First-principles data

a learned potential (on structures that it relaxed and DFT didn't) predicts that Ca₂H₃I (P3̄m1, trigonal) (ion: H, by: vacancy, directions: 1) has a ML-potential V_H hopping barrier E_mig for the easiest percolating pathway of 0.10 eV.